Calculations on hexagonal LaPdSb (P6₃/mmc, hexagonal) with Meep, on r2SCAN+rVV10 yield a contrast of the mask's dense lines of 94.9 % and a mask's difference in best focus between two pitches of 7.7 nm. With Meep, on r2SCAN, we obtain for monoclinic Bi₂La₅O₁₂ (C2/m, monoclinic) a contrast of the mask's dense lines of 100 % and a mask's difference in best focus between two pitches of 13.4 nm.